Within r2SCAN+rVV10, amorphous Zn49Mg26Al18Ga7 oxide (remark: a learned potential made the glass) is found to have a phonon entropy at 300 K of 2.33 k_B per atom and a ZPE of 69.4 meV/atom.
YMgAu2 [#123] was studied in DFT (r2SCAN), where its distance to the convex hull equals 64 meV/atom, its cohesive energy equals 3.92 eV per atom, its DOS(EF) equals 0.44 per eV per atom, its unrenormalized Sommerfeld coefficient γ0 equals 4.16 mJ/(mol K²), its D_calc equals 10.33 g cm⁻³ and its formation energy with SOC equals -0.773 eV per atom.
Within DFT (r2SCAN), TiRhGe [Ima2] is found to have a distance to the convex hull of 0.0 meV/atom, a cohesive energy of 5.50 eV per atom, a DOS(EF) of 0.66 per eV per atom, an unrenormalized Sommerfeld coefficient γ0 of 4.65 mJ/(mol K²) and a D_calc of 8.28 g cm⁻³.
Zr2Co4Ga3 [#64] was studied in DFT (r2SCAN), where its distance to the convex hull equals 109 meV/atom, its cohesive energy equals 4.63 eV per atom, its DOS(EF) equals 0.62 per eV per atom, its unrenormalized Sommerfeld coefficient γ0 equals 13.23 mJ/(mol K²) and its D_calc equals 8.13 g cm⁻³.
SrRh4Si3 [#123] was studied in DFT (r2SCAN), where its phonon contribution to the entropy (T = 50 K) equals 15.2 J/(mol K), its phonon contribution to the entropy (T = 100 K) equals 61.6 J/(mol K), its phonon contribution to the entropy (T = 200 K) equals 151.2 J/(mol K), its phonon contribution to the entropy (T = 298 K) equals 219.2 J/(mol K), its phonon contribution to the entropy (T = 600 K) equals 350.4 J/(mol K) and its phonon contribution to the entropy (T = 1000 K) equals 450.4 J/(mol K).
Cu3Au8In2 [#65] was studied in DFT (r2SCAN), where its distance to the convex hull equals 52 meV/atom, its cohesive energy equals 3.44 eV per atom, its DOS(EF) equals 0.31 per eV per atom, its unrenormalized Sommerfeld coefficient γ0 equals 9.5 mJ/(mol K²), its D_calc equals 13.75 g cm⁻³ and its formation energy with SOC equals -0.077 eV per atom.
V2Mo4Ge3C3 [#15] was studied in DFT (r2SCAN), where its distance to the convex hull equals 78 meV/atom, its cohesive energy equals 5.76 eV per atom, its DOS(EF) equals 0.54 per eV per atom, its unrenormalized Sommerfeld coefficient γ0 equals 15.1 mJ/(mol K²) and its D_calc equals 8.03 g cm⁻³.
TiHfZn4 [#216] was studied in PBEsol+DMFT, where its Sommerfeld parameter γ equals 34.896 mJ/(mol K²).
Within DFT (r2SCAN), HfPt2Au [#123] is found to have a distance to the convex hull of 64 meV/atom, a cohesive energy of 6.17 eV per atom, a DOS(EF) of 0.26 per eV per atom, an unrenormalized Sommerfeld coefficient γ0 of 2.48 mJ/(mol K²), a D_calc of 18.59 g cm⁻³ and a formation energy with SOC of -0.862 eV per atom.
Within DFT (r2SCAN), BaNiRhP2 [#119] is found to have a distance to the convex hull of 40 meV/atom, a cohesive energy of 4.73 eV per atom, a DOS(EF) of 0.76 per eV per atom, an unrenormalized Sommerfeld coefficient γ0 of 9.00 mJ/(mol K²) and a D_calc of 6.21 g cm⁻³.
Within PBEsol+DMFT, HfTiAsB [#186] (on the lattice of HfTiAsP) is found to have a Sommerfeld parameter γ of 4.200 mJ/(mol K²).
Within PBEsol+DMFT, LaNiSb [#194] (+3.6% biaxial strain in the (10-10) plane) is found to have a Sommerfeld parameter γ of 4.269 mJ/(mol K²).
Within DFT (r2SCAN), Ba2Au4AlSn3 [P-4m2] is found to have a distance to the convex hull of 33 meV/atom, a cohesive energy of 3.75 eV per atom, a DOS(EF) of 0.41 per eV per atom, an unrenormalized Sommerfeld coefficient γ0 of 9.7 mJ/(mol K²), a D_calc of 9.47 g cm⁻³ and a formation energy with SOC of -0.650 eV per atom.
Within DFT (r2SCAN), La2Co5B4 [Fmmm] is found to have a distance to the convex hull of 46 meV/atom, a cohesive energy of 5.47 eV per atom, a DOS(EF) of 0.23 per eV per atom, an unrenormalized Sommerfeld coefficient γ0 of 5.8 mJ/(mol K²) and a D_calc of 7.73 g cm⁻³.
Ba2CuAu2 [#12] was studied in DFT (r2SCAN), where its distance to the convex hull equals 46 meV/atom, its cohesive energy equals 3.55 eV per atom, its DOS(EF) equals 0.54 per eV per atom, its unrenormalized Sommerfeld coefficient γ0 equals 6.40 mJ/(mol K²), its D_calc equals 8.23 g cm⁻³ and its formation energy with SOC equals -0.583 eV per atom.
CeDyHo2N4 [P2/m] was studied in DFT (r2SCAN), where its distance to the convex hull equals 17 meV/atom, its DOS(EF) equals 0.42 per eV per atom, its unrenormalized Sommerfeld coefficient γ0 equals 8.00 mJ/(mol K²), its D_calc equals 9.64 g cm⁻³ and its total magnetisation with the Dy and Ho 4f moments omitted equals 0.00 μB per formula unit.